First-principles data

## GaRhO2(SeO3) (space group P212121), no spin
r²SCAN+U+rVV10 results
atomic volume: 11.0 Å³ per atom